First-principles data

Task: estimate the G0W0@r2SCAN result for rhombohedral Bi3AsTe6 in R3m.
Answer: one-shot GW band gap 0.51 eV

Q: What does r2SCAN+rVV10 with HSE06 band edges give for Cl on O's site in C9H7NO4Zn in C2/c (site 8f at 0.06 0.1 0.57) (remark: further charges may be stable)?
A: The charge-state transition level (1+/0) referenced to the VBM is 2.83 eV and the charge-state transition level (1+/0) under the CBM is 1.86 eV.

Q: What does PBEsol give for Ag2CuPO4 in P1?
A: The formation enthalpy is -1.13 eV atom⁻¹.

Task: estimate the PBEsol, with HSE06's band energies result for orthorhombic Y2TeSe2 in Immm.
Answer: electron momentum relaxation time 17 fs, n-type Seebeck coefficient magnitude predicted by that model for 10¹⁸ carriers/cm³ 370 uV/K, HSE06 electron DOS effective mass 0.49 m_0, relative contribution of acoustic modes to the resistivity of holes, to the nearest 5% 5 %, τ_m (holes) 21 fs and μ_h (best axis, full matrix elements) 150 cm2/V·s

Task: estimate the r2SCAN result for ferroelectric potassium dihydrogen phosphate.
Answer: Fröhlich coupling constant α for electrons 3.17, polaronic binding energy of a conduction electron 222 meV, effective mass of the electron polaron 1.0 m_0 and averaged LO-phonon energy E_LO 67 meV

Q: What does r2SCAN give for Ir2ZnAl in P4/mmm?
A: The cell volume per atom is 13.4 Å^3/atom.

Q: What does optB88-vdW give for CaPdAuGa2 in I-4m2 (remark: doubtful: it includes the strain energy of another functional's geometry)?
A: The formation enthalpy is -0.62 eV atom⁻¹.

Q: What does r2SCAN give for cubic RhMnSb in F-43m?
A: The average atomic basin volume of manganese from Bader analysis is 12.9 Å³, the average atomic basin volume of rhodium from Bader analysis is 20.4 Å³ and the average atomic basin volume of antimony from Bader analysis is 23.5 Å³.

Q: What does r2SCAN give for tetragonal Al7AuBa2 in P4mm?
A: The worst-axis resistivity scaling figure of merit ρ_0 × λ is 34.0 ×10⁻¹⁶ Ω m².

Task: estimate the r2SCAN result for tetragonal GaPt6Mg in P4/mmm.
Answer: C11 301 GPa, C12 183 GPa, C13 182 GPa, C33 306 GPa, C44 107 GPa and C66 109 GPa

Task: estimate the r2SCAN result for monoclinic IrY2Ge2 in C2/m.
Answer: 4d orbital population per Y atom (occupied states) 2.0, barycentre of the filled part of the Y 4d band referenced to the Fermi energy -2.53 eV, 5d orbital population per Ir atom (occupied states) 8.1, barycentre of the filled part of the Ir 5d band referenced to the Fermi energy -2.83 eV, 4s orbital population per Ge atom (occupied states) 1.4 and barycentre of the filled part of the Ge 4s band referenced to the Fermi energy -9.05 eV

Q: What does r2SCAN give for trigonal AlCr8Ta3 in P3m1?
A: The EFG V_zz (Al) is 0.01 ×10²¹ V/m².